formula & space group & system & theory & formation energy [eV per atom] \\
\hline
RbSbF4 & C2 & - & r²SCAN & -2.75 \\
AgKO8Re2 & C2/m & - & r²SCAN & -1.69 \\
MgO5SiTe & Cmcm & - & r2SCAN+rVV10 & -2.17 \\
F9Fr3Hg2K & P-3m1 & - & r²SCAN & -2.28 \\
C3Ca3S & P1 & - & r²SCAN & -0.81 \\
Mg3PtAg2 & P-3m1 & - & r²SCAN & -0.45 \\
hcp Fe & - & NM calculation & r²SCAN & 0.66 \\
Ir4MnSi3Y2 & P-4m2 & - & r²SCAN & -1.06 \\